First-principles data

Q: What does r2SCAN+U give for Na3Al2V3O12 (space group Ia-3d)?
A: The total magnetic moment is 0.00 μB per formula unit.

Task: estimate the r2SCAN meta-GGA result for KZnScS3 (space group Cmcm).
Answer: magnetic moment 0.00 μB per formula unit

Task: estimate the r2SCAN meta-GGA result for RaNiMn2O6 (space group P-31m) (remark: the magnetic order is undecided).
Answer: net magnetic moment 4.0 μB per formula unit

Task: estimate the r2SCAN+rVV10 result for PH2F3 (space group Imm2).
Answer: magnetic moment per formula unit 0.00 μB

Task: estimate the r2SCAN meta-GGA result for Cs2NaNiF6 (space group Fm-3m) (remark: another spin order may be lower).
Answer: net magnetic moment 1.0 μB/formula unit

Task: estimate the r2SCAN meta-GGA result for Co2Tc2O7 (space group I4_1/amd) (remark: another spin order may be lower).
Answer: magnetic moment 0.53 μB/formula unit

Q: What does r2SCAN+U+rVV10 give for TiGeO3 (space group R-3)?
A: The total spin moment is 0.00 μB per formula unit.

Task: estimate the r2SCAN+rVV10 result for ZrWS5 (space group Pmn2_1).
Answer: total spin moment 0.00 μB/formula unit

Q: What does r2SCAN meta-GGA give for AgPbIrF6 (space group P312)?
A: The net magnetic moment is 0.00 μB per formula unit.

Q: What does r2SCAN+U give for Ni3(BO3)2 (space group Pnnm)?
A: The total magnetic moment is 0.00 μB/formula unit.

Q: What does r2SCAN+rVV10 give for CsTeF5 (space group Pnma)?
A: The total spin moment is 0.00 μB/formula unit.

Q: What does r2SCAN+rVV10 give for BaAgSi (space group P-6m2)?
A: The magnetic moment is 0.00 μB per formula unit.